* BeCl3La3 (Pm-3m, no. 221): r2SCAN+rVV10 unit-cell volume (Z = 1) 200.9 Å³
* PtZr5 (Cmmm, no. 65): PBEsol unit-cell volume (Z = 2) 246.1 Å³
* Cu3As2O8 (P-1): PBEsol (remark: not the ground state) unit-cell volume 154.3 Å³, number of formula units Z 1
* AgHgInF6 (P42nm): r2SCAN unit-cell volume (18 atoms) 288.9 Å³, volume per atom 16.05 Å³
* delta-GaSe (P63mc, no. 186): r2SCAN+rVV10 unit-cell volume 392.9 Å³, number of atoms in the cell 16, volume per atom 24.56 Å³
* Bi3Cl2O4Tl (P4/mmm, no. 123): r2SCAN+rVV10 unit-cell volume (10 atoms) 193.1 Å³
* Ge3Ta5 (I4/mcm, no. 140): r2SCANh unit-cell volume 525.1 Å³, number of atoms in the cell 32
* chalcopyrite CdSiAs2 (I-42d): r2SCANh unit-cell volume 380.5 Å³, number of formula units Z 4
* Al6Lu2Pd (P-3m1, no. 164): r2SCAN unit-cell volume 164.0 Å³, number of formula units Z 1
* GeMg2Zn3 (R-3m, no. 166): r2SCAN unit-cell volume (hexagonal axes) 308.5 Å³, number of atoms in the cell 18
* Ni3Si (I4/mmm, no. 139): r2SCAN unit-cell volume 83.53 Å³, number of formula units Z 2
* Mg3MnO6V2 (P2/m, no. 10): r2SCAN+U unit-cell volume (12 atoms) 118.0 Å³, volume per atom 9.830 Å³